Q: What does HSE06 give for ZnCu₂SiS₂Se₂ (Fmm2, no. 42) (-3% (001) biaxial strain, out-of-plane dimension fixed)?
A: The calculated band gap is 2.27 eV.

Q: What does rev-vdW-DF2 give for the zirconium selenide ZrSe₅ (Cmcm, no. 63)?
A: The density is 5.13 g/cm³, the energy above competing phases is 20 meV/atom and the states at Fermi level is 0.01 per eV per atom.

Task: estimate the r2SCAN with HSE06 band edges result for an Yᵢ center in γ-YDS (P2₁/c, no. 14) (in the growth regime where the defect forms most readily) (remark: further charges may be stable).
Answer: formation energy with Fermi level at valence band top (charge +3) -7.97 eV, formation energy with Fermi level at valence band top (charge +2) -3.95 eV, formation energy with Fermi level at valence band top (charge +1) 1.11 eV and formation energy with Fermi level at valence band top (charge 0) 6.93 eV

Task: estimate the G0W0@r2SCAN (with r2SCAN's spin-orbit coupling added) result for Mg₃Se₂S (Cc, no. 9).
Answer: calculated least direct gap by G0W0 with spin-orbit coupling 4.75 eV and calculated excess of the least direct gap over the band gap by G0W0 with spin-orbit coupling 0.00 eV

Task: estimate the HSE06 result for Cr4MnGa (C2/m).
Answer: calculated band gap 0.00 eV

Task: estimate the r2SCAN result for ScAu₂Zn intermetallic (P4/mmm, no. 123).
Answer: states at the Fermi level 0.40 per eV per atom

Task: estimate the r2SCAN result for Si₅C (P3m1, no. 156) (biaxially strained by -0.8% in the (0001) plane).
Answer: lattice constant a 3.569 Å, lattice constant c 9.006 Å, density 2.548 g/cm³, mean distance to the nearest neighbour 2.123 Å, shortest distance from Si to its first shell of neighbours 1.914 Å and longest distance from Si to its first shell of neighbours 2.341 Å

Q: What does HSE06 give for PtPdTeS (P4₂2₁2, no. 94)?
A: The calculated band gap is 0.65 eV.

Q: What does r2SCAN give for ScCuZn₁₁ intermetallic (C2/m, no. 12)?
A: The resistivity times mean free path along worst axis is 17.0 ×10⁻¹⁶ Ω m².

Q: What does r2SCAN give for DyPt₄In₄ intermetallic (P6₃/mmc, no. 194)?
A: The colour CIELAB (L*) is 77, the colour CIELAB (a*) is 2, the colour CIELAB (b*) is 9 and the colour CIELAB (C*) is 9.

Task: estimate the PBEsol result for AuHf₄SiC₂ (P-6m2, no. 187).
Answer: lowest optical phonon at the zone centre (negative if imaginary) 49.30 cm⁻¹, resistivity from phonons at 300 K (in the basal plane) 26.08 μΩ cm, resistivity from phonons at 300 K (along c) 91.16 μΩ cm, electron-phonon coupling constant λ 0.402 and electrons' mean free path at 300 K 5.698 nm

Task: estimate the r2SCAN result for Sr₂NiPt intermetallic (Amm2, no. 38).
Answer: permittivity at 633 nm (ε1) 2.0 and permittivity at 633 nm (ε2) 12

Task: estimate the r2SCAN result for La₄CO₂S (P2/m, no. 10).
Answer: electrons per atom (filled shells, O 2p) 4.8, band centre from the Fermi level (filled shells, O 2p) -4.54 eV, electrons per atom (filled shells, S 3p) 4.4 and band centre from the Fermi level (filled shells, S 3p) -4.52 eV

Task: estimate the r2SCAN result for the zirconium nitride Zr₄N₃ (R3m, no. 160) (+1.6% (0001) biaxial strain, out-of-plane dimension fixed).
Answer: mean distance to the nearest neighbour 2.292 Å, shortest distance from Zr to its first shell of neighbours 2.252 Å and longest distance from Zr to its first shell of neighbours 2.366 Å

Q: What does HSE06 give for Ba₄Pt intermetallic (Pm-3m, no. 221)?
A: The bulk modulus is 17 GPa.

Q: What does PBE0 give for T′-neodymium copper oxide?
A: The formation energy is -2.71 eV/atom.

Q: What does r2SCAN+rVV10 give for C₁₂H₁₄Cl₂N₂OS (P-1, no. 2)?
A: The elastic constant (C11) is 17.2 GPa, the elastic constant (C12) is 11.4 GPa, the elastic constant (C13) is 9.0 GPa, the elastic constant (C22) is 17.3 GPa, the elastic constant (C23) is 7.3 GPa and the elastic constant (C33) is 17.1 GPa.

Task: estimate the r2SCAN result for RhPdPtSn (F-43m).
Answer: states at the Fermi level per eV per atom of its element (Rh 4d) 0.58, states at the Fermi level per eV per atom of its element (Pd 4d) 0.29, states at the Fermi level per eV per atom of its element (Pt 5d) 0.21, states at the Fermi level per eV per atom of its element (Sn 5s) 0.015 and states at the Fermi level per eV per atom of its element (Sn 5p) 0.20

Task: estimate the r2SCAN+rVV10 with HSE06 band edges result for an Y_Cd center in In₄CdAs₄S (R3m, no. 160).
Answer: transition level above valence band (+1/0) 0.47 eV and transition level below conduction band (+1/0) 0.00 eV

Task: estimate the r2SCAN shifted to the HSE06 gap result for the titanium tin oxide TiSnO₄ (I4₁md, no. 109).
Answer: refractive index at 589 nm (across c) 2.20 and refractive index at 589 nm (along c) 2.35

Task: estimate the r2SCAN+rVV10 result for tetragonal AlInAs₂(100) [zincblende (110)] with a monoclinic AlWO₄(20-1) overlayer.
Answer: work of separation 0.704 J/m², shortest distance across 1.81 Å and interface dipole 0.698 eV

Q: What does r2SCAN give for the zirconium carbide Zr₃C₂ (P-3m1, no. 164)?
A: The resistivity times mean free path along worst axis is 39.0 ×10⁻¹⁶ Ω m².

Task: estimate the r2SCAN result for Li₃InP₂O₈ (C2/m, no. 12).
Answer: field gradient Vzz (In) 5.03 ×10²¹ V/m², field gradient's asymmetry (In) 0.73, quadrupole coupling size (In) 93.8 MHz, highest NQR line (In) 14.9 MHz, field gradient Vzz (P) -2.63 ×10²¹ V/m² and field gradient's asymmetry (P) 0.08

Task: estimate the r2SCAN+rVV10 result for C₇H₁₆N₂O₉ (P2₁2₁2, no. 18).
Answer: electrons per atom (filled shells, C 2p) 2.4, band centre from the valence band top (filled shells, C 2p) -5.33 eV, electrons per atom (filled shells, H 1s) 0.6, band centre from the valence band top (filled shells, H 1s) -6.14 eV, electrons per atom (filled shells, O 2p) 4.7 and band centre from the valence band top (filled shells, O 2p) -3.45 eV